Simulation summary

We ran SevenNet-l3i5+D3(BJ) (machine-learned potential) on hexagonal NaBeSb [P63/mmc, No. 194] and found that its volume of the unit cell (Z = 2) is 132.8 Å³.
We ran PET-MAD-S 1.6 (machine-learned potential) on BaSrPb2S4 [P2/m] and found that its volume of the unit cell is 228.7 Å³ and its number of formula units Z is 1.